* tetragonal SrHfN2 (#129): HSE net moment 0.00 μB per formula unit
* Fe2O3 (Cmc21): HSE net moment 0.00 μB per formula unit
* tetragonal Ca2MgGa2 (#127): r²SCAN net moment 0.00 μB per formula unit
* rhombohedral La3Y2 (#166): r²SCAN net moment 0.73 μB per formula unit